| Crystal | Space group | System | Theory | Remark | Result |
|---|---|---|---|---|---|
| Rb₃Na₂As₄ | C2/m | - | r²SCAN+rVV10 | - | heat of formation -0.6 eV/atom |
| WReS₃Se | P3m1 | - | LDA | doubtful: it includes the strain energy of another functional's geometry | heat of formation -0.7 eV/atom |
| C₂₄H₁₅NF₆O₈S₈ | P1̄ | - | rVV10 | without LO-TO splitting | maximum zone-center phonon frequency (no LO-TO splitting) 3153 cm^-1 |
| LiSO₃F | C2/m | - | r²SCAN+rVV10 | - | m_e* 0.65 m₀ |
| CaY2Ir9 | R-3m | - | r2SCAN | - | real dielectric function ε_1(633 nm) -10; imaginary part of the dielectric function at 633 nm 34 |
| BaLa₂O₄ | Fd3̄m | conduction electrons | r²SCAN+SOC | - | (PF/τ)_max (300 K) 6.3 ×10¹⁰ W/(m K² s); (PF/τ)_max (600 K) 22 ×10¹⁰ W/(m K² s); (PF/τ)_max (900 K) 42 ×10¹⁰ W/(m K² s) |
| LiBa₃Re₂O₉ | P3̄m1 | - | r2SCAN | - | Re spin moment magnitude (with SOC) 0.33 μ_B |
| CaO₂ | C2/c | Cl substitutional on O | r²SCAN with HSE06 band edges | - | emission linewidth at 300 K for electron capture by the 0 charge state 0.78 eV |